Simulation summary

LuH3 in P-3c1 by HSE06 => magnetic moment per formula unit 0.00 μB
Mg₂ThS₄ in Pnma by r2SCAN => magnetic moment 0.00 μB/formula unit
TiCoP in Pnma by r2SCAN => total magnetic moment 0.00 μB/formula unit
MgCrP2O7 in C2 by HSE06 (remark: the magnetic order is undecided) => magnetic moment 0.00 μB/formula unit
KGe₅As₅P₂ in Pmc2₁ by r2SCAN+rVV10 => total magnetic moment 0.00 μB per formula unit
CrAs₂Se₆ in R3 by r2SCAN+rVV10 (remark: another spin order may be lower) => magnetic moment 2.03 μB per formula unit
Ca₄TeSe₃ in R3m by r2SCAN+rVV10 => net magnetic moment per f.u. 0.00 Bohr magnetons
Sr₃Ir₄Si₄ in I4̄3m by r2SCAN => net magnetic moment 0.00 μB/formula unit
Ba₂GaGeN in P2₁/m by PBE => total spin moment 0.00 μB per formula unit
K₂UZrO₆ in Fm3̄m by PBEsol => magnetic moment 0.00 μB per formula unit
Ti₁₀O₁₃ in C2/m by PBEsol => net magnetic moment 0.00 μB per formula unit
CaCrMoO6 in Cm by r2SCAN (remark: another spin order may be lower) => net magnetic moment per f.u. 2.00 Bohr magnetons
TeO2 in Pnma by r2SCAN+rVV10 => magnetic moment 0.00 μB/formula unit
AgOF in P1̄ by r2SCAN => total magnetic moment 0.00 μB per formula unit
Ba₂LaReO₆ in I4/m by r2SCAN => magnetic moment per formula unit 0.00 μB
TiRh2P12 in C2/c by r2SCAN => magnetic moment per formula unit 0.41 μB
La₃B₂N₄ in Immm by r2SCAN => net magnetic moment 0.00 μB/formula unit
Ni₂NbAl in Fm3̄m by PBEsol => magnetic moment per formula unit 0.00 μB
MoW3O8 in Pm-3m by r2SCAN (remark: another spin order may be lower) => net magnetic moment 8.00 μB per formula unit
Fe₃TiN₄ in I4̄2m by r2SCAN => magnetic moment per formula unit 0.00 μB
Mn₅Co₂N in Cmmm by r2SCAN => net moment per formula unit 0.00 μB
Zr₈TiTa₃Pd₃₂Al₁₄ in Cmm2 by r2SCAN => magnetic moment 0.00 μB per formula unit
Pt₂SeI₂ in I4̄m2 by optB86b-vdW => total magnetic moment 0.00 μB per formula unit
Hf24Si15Sb in Imm2 by r2SCAN => net magnetic moment per f.u. 0.00 Bohr magnetons
SrAg₄Sb₂ in R3̄m by r2SCAN+rVV10 => total magnetic moment 0.00 μB per formula unit
MnAg₁₀ in C2/m by r2SCAN (remark: another spin order may be lower) => magnetic moment per formula unit 4.37 μB
rhombohedral La2MnNiO6 in R-3 by PBEsol => magnetic moment per formula unit 5.0 μB
BeSnBi₂ in P1̄ by r2SCAN+rVV10 => total magnetic moment 0.00 μB per formula unit
Ta₅Si₂B in Fmmm by PBE => net magnetic moment 0.00 μB per formula unit
MnNiS₂ in Fd3̄m by LDA (remark: another spin order may be lower) => magnetic moment 2.87 μB/formula unit
CaAgSb in Pnma by r2SCAN => total magnetic moment 0.00 μB per formula unit
MgAuAs in P4/nmm by r2SCAN => magnetic moment per formula unit 0.00 μB